Simulation summary

Mn<sub>3</sub>Pt<sub>12</sub>Cu (space group P4/mmm)
functional: HSE06 hybrid DFT
volume of the conventional unit cell: 237.9 Å³
number of formula units Z: 1

HgMoNi<sub>2</sub> (space group P4/mmm)
functional: HSE06 hybrid DFT
volume of the unit cell (Z = 1): 55.75 Å³

Mg<sub>4</sub>Pd<sub>2</sub>Sn<sub>5</sub> (space group P2/m)
functional: r2SCAN meta-GGA
volume of the unit cell (11 atoms): 236.6 Å³

germanium carbide (space group R-3m)
functional: PET-OMat-S (machine-learned potential)
cell volume V (hexagonal axes): 150.8 Å³
number of atoms in the cell: 12

W<sub>2</sub>Se<sub>3</sub>Te (space group P-6m2)
functional: HSE06+D3(BJ)
unit cell volume (12 atoms): 238.8 Å³

Eu<sub>2</sub>Zn<sub>5</sub>Si<sub>3</sub> (space group P4mm)
functional: PBE+U
conventional cell volume: 190.3 Å³
number of atoms in the cell: 10

Hf<sub>4</sub>C<sub>3</sub>Br<sub>2</sub> (space group R-3m)
functional: r²SCAN+rVV10
cell volume V (hexagonal axes): 436.6 Å³
number of formula units Z: 3

Au<sub>2</sub>CuAgIn<sub>8</sub> (space group I4/mmm)
functional: BLYP
volume of the unit cell (Z = 2): 645.4 Å³

elpasolite Cs<sub>2</sub>NaInF<sub>6</sub>
functional: r²SCAN+rVV10
unit cell volume (Z = 4): 684.4 Å³

Li5ReO6 (space group C2/m)
functional: r2SCAN meta-GGA
cell volume: 205.0 Å³
number of formula units Z: 2
volume per atom: 8.540 Å³

FeAs2 (space group Pnnm)
functional: PET-OMAD-S+D3(BJ) (machine-learned potential)
unit-cell volume (Z = 2): 85.69 Å³

Hg<sub>5</sub>S<sub>2</sub>Se<sub>2</sub>Te (space group R3m)
functional: r²SCAN+D3(BJ)
unit cell volume (hexagonal axes): 862.5 Å³
number of formula units Z: 3

BaPbTiSnO<sub>6</sub> (space group Imm2)
functional: vdW-DF
unit cell volume (20 atoms): 317.6 Å³

Zn<sub>2</sub>SnGeO<sub>6</sub> (space group R3)
functional: DFT (PBE)
cell volume V (hexagonal axes, 30 atoms): 325.3 Å³
volume per atom: 10.84 Å³

In<sub>5</sub>As<sub>2</sub>Sb<sub>3</sub> (space group C2/m)
functional: DFT (PBEsol)
unit-cell volume: 509.8 Å³
number of formula units Z: 2

BeCu2I4 (space group I-42m)
functional: MS0
cell volume: 412.2 Å³
number of formula units Z: 2

ZrTi<sub>2</sub>Cu (space group P4/mmm)
functional: r2SCAN meta-GGA
volume of the conventional unit cell: 68.73 Å³
number of atoms in the cell: 4

HfTe (space group P6<sub>3</sub>mc)
functional: PET-OMat-S (machine-learned potential)
unit cell volume (4 atoms): 110.6 Å³

Co<sub>3</sub>AgCu<sub>2</sub> (space group P3m1)
functional: MACE-MPA-0 (machine-learned potential)
conventional cell volume (6 atoms): 75.77 Å³
volume per atom: 12.63 Å³

TaAs (space group I41md)
functional: AM05
cell volume: 135.8 Å³
number of formula units Z: 4
volume per atom: 16.98 Å³

ScInAl<sub>2</sub>N<sub>4</sub> (space group Pm)
functional: PET-OMAD-S (machine-learned potential)
volume of the unit cell: 99.36 Å³
number of atoms in the cell: 8

LiAg<sub>2</sub> (space group P6/mmm)
functional: r2SCAN meta-GGA
unit cell volume: 52.50 Å³
number of formula units Z: 1
volume per atom: 17.50 Å³

LaYMn<sub>2</sub>Ru<sub>2</sub>P<sub>4</sub> (space group C222)
functional: DFT (PBEsol)
cell volume V (Z = 2): 306.2 Å³
volume per atom: 15.31 Å³

BaPd<sub>7</sub>ClF<sub>15</sub> (space group R3)
functional: r²SCAN0
volume of the conventional unit cell (hexagonal axes): 997.2 Å³
number of formula units Z: 3